Calculated properties

Formula, Space group, Case, Functional, Remark, Highest phonon wavenumber at q = 0 (without LO–TO splitting) [cm-1]
CoSnF6, R-3, -, MACE-MPA-0 (machine-learned potential), without LO-TO splitting, 585
YLuPAsO₈, I4̄m2, -, r2SCAN+D3(BJ), without LO-TO splitting, 1056
InGaAs2, R3m, -, DFT-PBEsol, without LO-TO splitting, 254
Cs₂SeI₄, I4/mmm, lattice fixed to that of Cs₂TeI₄, PET-MAD-S 1.6 (machine-learned potential), without LO-TO splitting, 135